a-In0.95Si0.05O1.52 was studied in r2SCAN+rVV10 (remark: a learned potential made the glass), where its vibrational entropy at 300 K equals 2.66 k_B per atom and its phonon zero-point energy equals 62.2 meV atom⁻¹.

amorphous Si78B12Al10 oxynitride with 20% N was studied in r2SCAN+rVV10 (remark: a learned potential made the glass), where its vibrational entropy at 300 K equals 1.55 k_B per atom and its phonon zero-point energy equals 108 meV atom⁻¹.

a-Al0.54Ba0.25Si0.16Zr0.05O1.48 was studied in r2SCAN+rVV10 (remark: a learned potential made the glass), where its vibrational entropy at 300 K equals 2.19 k_B per atom and its phonon zero-point energy equals 82.2 meV atom⁻¹.

a-Si0.5Mg0.4Li0.1O1.45 was studied in r2SCAN+rVV10 (remark: a learned potential made the glass), where its vibrational entropy at 300 K equals 1.80 k_B per atom and its phonon zero-point energy equals 91.7 meV atom⁻¹.

amorphous Ti85Nb9Pb6 oxide was studied in r2SCAN+rVV10 (remark: a learned potential made the glass), where its vibrational entropy at 300 K equals 2.16 k_B per atom and its phonon zero-point energy equals 72.8 meV atom⁻¹.

Within r2SCAN+rVV10, amorphous Ta43Zr35La22 oxide (remark: a learned potential made the glass) is found to have a vibrational entropy at 300 K of 2.51 k_B per atom and a phonon zero-point energy of 66.9 meV atom⁻¹.

amorphous Zr0.61Y0.39 alloy was studied in r²SCAN (remark: a learned potential made the glass; some cells are partly ordered), where its vibrational entropy at 300 K equals 5.10 k_B per atom and its phonon zero-point energy equals 21.8 meV atom⁻¹.

amorphous Ga45Sn35Zn20 oxide was studied in r2SCAN+rVV10 (remark: a learned potential made the glass), where its vibrational entropy at 300 K equals 2.39 k_B per atom and its phonon zero-point energy equals 68.0 meV atom⁻¹.

amorphous Bi63Nb25Al12 oxide was studied in r2SCAN+rVV10 (remark: a learned potential made the glass), where its vibrational entropy at 300 K equals 3.01 k_B per atom and its phonon zero-point energy equals 60.2 meV atom⁻¹.

a-Hf0.48Si0.25Zr0.17Al0.1O1.95 was studied in r2SCAN+rVV10 (remark: a learned potential made the glass), where its vibrational entropy at 300 K equals 2.18 k_B per atom and its phonon zero-point energy equals 78.9 meV atom⁻¹.

amorphous W0.63Ir0.37 alloy was studied in r²SCAN (remark: a learned potential made the glass; some cells are partly ordered), where its vibrational entropy at 300 K equals 4.63 k_B per atom and its phonon zero-point energy equals 25.1 meV atom⁻¹.

Within r2SCAN+rVV10, a-Si0.7B0.15La0.15O1.85 (remark: a learned potential made the glass) is found to have a vibrational entropy at 300 K of 1.86 k_B per atom and a phonon zero-point energy of 101 meV atom⁻¹.